Compound & Symmetry & System & Functional & Result \\
\hline
Ta$_3$N$_4$ & Pm$\bar{3}$m & wavelength: 633, thickness: 20 & DFT (PBE) & least plasma energy over polarisations 7.54 eV; width of the clear window above the lowest plasmon 0.00 eV; reflectance at 633 nm 15 %; plasmonic quality −ε1/ε2 at 633 nm 0.00; lightness L* 66; redness a* -14 \\
SrTe3 & Cmcm & - & r2SCAN+rVV10 & least plasma energy over polarisations 0.95 eV; share of sunlight that a flat surface absorbs 32 %; plasmonic quality −ε1/ε2 at 555 nm 3.21; reflectance at 555 nm 68 %; contrast of the reflectance between polarisations at 555 nm 74 points \\